Calculated properties

| Compound | Space group | Method | Result |
|---|---|---|---|
| MgV10Cu7 | Amm2, orthorhombic | r²SCAN | unit cell volume 460.1 Å³; number of atoms in the cell 36 |
| LaNi3B4O12 | R32, rhombohedral | PBE+U | unit cell volume (hexagonal axes, Z = 3) 631.8 Å³ |
| Mo2CoNiP2 | P-62m, hexagonal | SevenNet-l3i5 (machine-learned potential) | volume of the unit cell (Z = 3) 221.9 Å³ |
| LaY2In | Pmm2, orthorhombic | GGA-PBEsol | conventional cell volume (4 atoms) 116.7 Å³; volume per atom 29.17 Å³ |
| LaSbSe | Imm2, orthorhombic | r2SCAN+rVV10 | cell volume V 335.3 Å³; number of formula units Z 4 |
| La3As2Se | C2/m | r2SCAN+SOC | volume of the unit cell 351.8 Å³; number of formula units Z 2 |
| CaNb2B6 | P6/mmm, hexagonal | GGA-PBE | conventional cell volume 90.54 Å³; number of atoms in the cell 9 |
| Mg2Pb3S3Se2 | R-3m, rhombohedral | r²SCAN | volume of the conventional unit cell (hexagonal axes, 30 atoms) 723.6 Å³ |
| K2O | P4/nmm, tetragonal | r²SCAN | cell volume V (Z = 2) 124.7 Å³ |
| Rb2SeCl4IBr | I4mm, tetragonal | GGA-PBEsol | volume of the unit cell (18 atoms) 552.8 Å³; volume per atom 30.71 Å³ |
| Te3I | P4/nmm, tetragonal | rev-vdW-DF2 | conventional cell volume (8 atoms) 283.3 Å³; volume per atom 35.41 Å³ |
| fluorite MgF2 | Fm-3m | SevenNet-0 (machine-learned potential) | unit-cell volume (12 atoms) 125.9 Å³; volume per atom 10.49 Å³ |
| AlN | Cmc21, orthorhombic | r²SCAN | unit-cell volume 420.8 Å³; number of formula units Z 20 |
| Ca2Ni | P-1, triclinic | r²SCAN | volume of the unit cell (Z = 2) 174.1 Å³ |
| Y4CoPd | C2/c, monoclinic | r²SCAN | unit-cell volume 613.4 Å³; number of atoms in the cell 24 |
| CsEuGa4H4 | P2/m, monoclinic | PET-OMat-S (machine-learned potential) | volume of the conventional unit cell (Z = 1) 184.9 Å³ |